First-principles data

At the vdW-DF-cx level, BaCa2F18Ti3 (#71) (remark: doubtful: it includes the strain energy of another functional's geometry) shows an E_mix (ref. BaTiF6 and CaTiF6, both Fm-3m) of 15.74 meV atom⁻¹.